First-principles data

Within r²SCAN, the Sr-Ir-Al compound SrIr3Al2 in P6/mmm, No. 191 is found to have an absorption of a small sphere in water (400 to 700 nm) of 25 μm²/μm³ and an absorption of a small sphere in water (700 to 1350 nm) of 3.3 μm²/μm³.
Within r²SCAN, V4GaAsN2 in P-6m2, No. 187 is found to have an absorption of a small sphere in water (400 to 700 nm) of 14 μm²/μm³ and an absorption of a small sphere in water (700 to 1350 nm) of 4.6 μm²/μm³.
Y5In2Si2 in Cmce was studied in r²SCAN, where its absorption of a small sphere in water (400 to 700 nm) equals 20 μm²/μm³ and its absorption of a small sphere in water (700 to 1350 nm) equals 6.9 μm²/μm³.
the Zr-Nb-Mn compound ZrNb4Mn5 in P4/mmm, No. 123 was studied in r²SCAN, where its absorption of a small sphere in water (400 to 700 nm) equals 9.6 μm²/μm³ and its absorption of a small sphere in water (700 to 1350 nm) equals 3.5 μm²/μm³.
Within r²SCAN, lanthanum gallium silicide (La12GaSi5) in Immm, No. 71 is found to have an absorption of a small sphere in water (400 to 700 nm) of 17 μm²/μm³ and an absorption of a small sphere in water (700 to 1350 nm) of 4.6 μm²/μm³.
Within r²SCAN, calcium silver silicide (Ca5Ag2Si2) in Cmce, No. 64 is found to have an absorption of a small sphere in water (400 to 700 nm) of 21 μm²/μm³ and an absorption of a small sphere in water (700 to 1350 nm) of 9.8 μm²/μm³.
Within r²SCAN, hafnium zirconium nitride (HfZr5N5) in C2/m, No. 12 is found to have an absorption of a small sphere in water (400 to 700 nm) of 23 μm²/μm³ and an absorption of a small sphere in water (700 to 1350 nm) of 4.6 μm²/μm³.
Within r²SCAN, molybdenum iron germanide (Mo2Fe3Ge) in R-3m, No. 166 is found to have an absorption of a small sphere in water (400 to 700 nm) of 11 μm²/μm³ and an absorption of a small sphere in water (700 to 1350 nm) of 4.1 μm²/μm³.
Within r²SCAN, the Sr-Sn compound SrSn in Cmcm, No. 63 is found to have an absorption of a small sphere in water (400 to 700 nm) of 11 μm²/μm³ and an absorption of a small sphere in water (700 to 1350 nm) of 4.1 μm²/μm³.
Within r²SCAN, CaPdZn2Ga in Imm2 is found to have an absorption of a small sphere in water (400 to 700 nm) of 31 μm²/μm³ and an absorption of a small sphere in water (700 to 1350 nm) of 3.6 μm²/μm³.
Within r2SCAN+rVV10, calcium indium telluride (CaInTe2) in P4/mmm, No. 123 is found to have an absorption of a small sphere in water (400 to 700 nm) of 14 μm²/μm³ and an absorption of a small sphere in water (700 to 1350 nm) of 14 μm²/μm³.
yttrium palladium silicide (YPdSi2) in Cmcm, No. 63 was studied in r²SCAN, where its absorption of a small sphere in water (400 to 700 nm) equals 17 μm²/μm³ and its absorption of a small sphere in water (700 to 1350 nm) equals 7.0 μm²/μm³.
the Gd-Tc-Ga compound Gd2TcGa6 in Fm-3m, No. 225 was studied in r²SCAN, where its absorption of a small sphere in water (400 to 700 nm) equals 11 μm²/μm³ and its absorption of a small sphere in water (700 to 1350 nm) equals 6.9 μm²/μm³.
Within r²SCAN, Pd8GeTe2 in C2/m, No. 12 is found to have an absorption of a small sphere in water (400 to 700 nm) of 19 μm²/μm³ and an absorption of a small sphere in water (700 to 1350 nm) of 5.6 μm²/μm³.
Within r²SCAN, hafnium zirconium nitride (Hf3ZrN2) in C2/m, No. 12 is found to have an absorption of a small sphere in water (400 to 700 nm) of 17 μm²/μm³ and an absorption of a small sphere in water (700 to 1350 nm) of 7.3 μm²/μm³.
Within r²SCAN, the Pd-Au-Sn compound Pd2Au2Sn in Imma, No. 74 is found to have an absorption of a small sphere in water (400 to 700 nm) of 22 μm²/μm³ and an absorption of a small sphere in water (700 to 1350 nm) of 5.1 μm²/μm³.